With r2SCAN+rVV10, we obtain for CsS$_2$Tm in No. 166 an electron mass m* in the basal (ab) plane of 0.42 m₀ and a conduction-band effective mass along c of 0.54 m₀.
With r2SCAN+U, we obtain for CoPdF6 in R-3 (at 300 K) a percentage ratio of third-order to harmonic forces under classical thermal sampling of 17, a percentage contribution of four-phonon processes to the scattering of heat-carrying phonons of 8 and a wave-like tunneling share of κ$_L$ in percent of 3.